We ran r²SCAN on orthorhombic In₂Mg₈Ni (Immm, No. 71) and found that its density of states at the Fermi level is 0.37 per eV per atom.
When monoclinic La₆PTe₅ (C2/m, No. 12) is calculated with r2SCAN+rVV10, the formation energy is -1.87 eV/atom.
When the junction between KNb₀.₇₅Ta₀.₂₅O₃ and YLuO₃, (001) orientation, at the in-plane lattice constant of PrScO₃ is calculated with a dielectric-dependent hybrid + SOC, the calculated band gap of the first layer is 2.945 eV and the calculated band gap of the second layer is 6.368 eV.
We ran PET-OMat-S (machine-learned potential) on trigonal Al₂Fe₉Pt (P-3m1, No. 164) (keeping the Fe₉Al₂In lattice) and found that its bulk modulus K is 130 GPa.
We ran r2SCAN+U on low-temperature tetragonal NiO₄Pr₂ and found that its elastic tensor component C11 is 155 GPa, its elastic tensor component C12 is 135 GPa, its elastic tensor component C13 is 110 GPa, its elastic tensor component C33 is 289 GPa, its elastic tensor component C44 is 73.7 GPa and its elastic tensor component C66 is 109 GPa.
When PH4Br (P4/nmm) is calculated with r2SCAN+rVV10, the electron DOS effective mass is 0.75 m_e, the conduction band effective density of states Nc at room temperature is 1.6e+19 cm⁻³, the E_CB2 − E_CB1 is 0.00 eV, the effective mass (holes) is 2.4 m_e, the hole DOS mass mdh is 4.3 m_e and the valence band effective density of states Nv at room temperature is 2.2e+20 cm⁻³.
We ran r²SCAN on a chalcopyrite AlAs₂Ga(102) slab (top layer AlAs2Ga, then AlAs2Ga) and found that its outward shift δz of outer As atoms with respect to mid-slab is 0.22 angstrom, its outward shift δz of outer Ga atoms with respect to mid-slab is -0.47 angstrom and its outward shift δz of outer Al atoms with respect to mid-slab is -0.45 angstrom.
When trigonal P₄Pd₂Sr₃Zn₂ (P-3m1, No. 164) is calculated with r²SCAN, the atomic volume is 21.4 A^3/atom.